Crystal; Space group; Theory; Total spin moment [μB per formula unit]
NaBiS2; I41/amd; PBE; 0.00
Na2NiV2O4F6·2H2O; P2_1/c; r2SCAN+U; 2.00
orthorhombic silver sulfocyanide; -; r2SCAN; 0.00
CaCoMnO5; P-1; PBE+U; 0.00